[r2SCAN+rVV10] tetragonal Tl2ReCl5F (#107): volume of the conventional unit cell = 446.0 Å³, number of atoms in the cell = 18
[DFT-LDA] rhombohedral RbGaC2O6 (#148): cell volume V (hexagonal axes, 30 atoms) = 366.5 Å³
[HSE06 hybrid DFT] orthorhombic Mg2BPN4 (#31): unit cell volume (Z = 2) = 148.8 Å³
[SevenNet-0 (machine-learned potential)] rhombohedral Al4C3 (R-3m): volume of the unit cell (hexagonal axes, Z = 3) = 245.2 Å³, volume per atom = 11.68 Å³
[SevenNet-0 (machine-learned potential)] cubic CsKAgGaF6 (#216): volume of the conventional unit cell (Z = 4) = 689.0 Å³, volume per atom = 17.22 Å³
[MACE-MPA-0 (machine-learned potential)] tetragonal SrSc2ZrO6 (#123): volume of the unit cell = 130.3 Å³, number of atoms in the cell = 10
[PET-OMAD-S+D3(BJ) (machine-learned potential)] monoclinic Ga4Te2SeS (#6): unit cell volume = 198.6 Å³, number of formula units Z = 1
[DFT (PBEsol)] tetragonal CuPt4 (#87): volume of the unit cell (10 atoms) = 143.8 Å³
[PET-OMat-S+D3(BJ) (machine-learned potential)] ZrSn2S5Se (Cm): volume of the unit cell (18 atoms) = 415.5 Å³
[r2SCAN meta-GGA] rhombohedral Cs2SnHgBr6 (#148): cell volume V (hexagonal axes) = 1111 Å³, number of formula units Z = 3
[DFT (PBEsol)] rutile titanium dioxide: unit-cell volume (Z = 2) = 62.11 Å³, volume per atom = 10.35 Å³
[optB86b-vdW] tetragonal Sc2Au2CuAg (#139): unit cell volume = 419.0 Å³, number of atoms in the cell = 24
[r2SCAN meta-GGA] monoclinic Hg3Al2Se6 (#5): unit cell volume = 594.2 Å³, number of atoms in the cell = 22
[r2SCAN meta-GGA] monoclinic PbCd2F6 (#12): unit-cell volume = 315.5 Å³, number of atoms in the cell = 18, volume per atom = 17.53 Å³
[DFT-LDA] rhombohedral Ca2Pt3O8 (#166): volume of the unit cell (hexagonal axes) = 498.8 Å³, number of formula units Z = 3
[r2SCAN meta-GGA] orthorhombic molybdenum nickel boride: cell volume V = 102.2 Å³, number of atoms in the cell = 10